{"formula": "La3Ni2B2N3", "sg": "I4/mmm", "xc": "r2SCAN", "bare intraband plasma frequency ħω_p [eV]": 4.22, "smallest principal value of unscreened ħω_p [eV]": 2.68, "lowest plasmon energy [eV]": 1.49, "width Δ(ħω) of the transparency band above the plasmon [eV]": 0.00, "solar-weighted absorptance of an optically thick sample [%]": 56, "visible transmittance T_vis at a film thickness of 10 nm [%]": 43}
{"formula": "Au1 Ni4 Se8", "sg": "F-43m", "xc": "r2SCAN", "bare intraband plasma frequency ħω_p [eV]": 2.52, "lowest plasmon energy [eV]": 4.78, "width Δ(ħω) of the transparency band above the plasmon [eV]": 0.00, "−Re(ε)/Im(ε) at a wavelength of 633 nm": 0.11, "solar-weighted absorptance of an optically thick sample [%]": 47, "visible transmittance T_vis at a film thickness of 10 nm [%]": 35}
{"formula": "Ag1 Au2 In1 Y3 Zn2", "sg": "Amm2", "xc": "r2SCAN", "bare intraband plasma frequency ħω_p [eV]": 3.97, "smallest principal value of unscreened ħω_p [eV]": 2.77, "lowest plasmon energy [eV]": 12.70, "−Re(ε)/Im(ε) at a wavelength of 633 nm": 0.23, "solar-weighted absorptance of an optically thick sample [%]": 41, "visible transmittance T_vis at a film thickness of 10 nm [%]": 26}
{"formula": "B1 Pt4 Sr1", "sg": "P6/mmm", "xc": "r2SCAN", "bare intraband plasma frequency ħω_p [eV]": 4.10, "smallest principal value of unscreened ħω_p [eV]": 3.48, "lowest plasmon energy [eV]": 22.28, "−Re(ε)/Im(ε) at a wavelength of 633 nm": 0.09, "solar-weighted absorptance of an optically thick sample [%]": 41, "visible transmittance T_vis at a film thickness of 10 nm [%]": 25}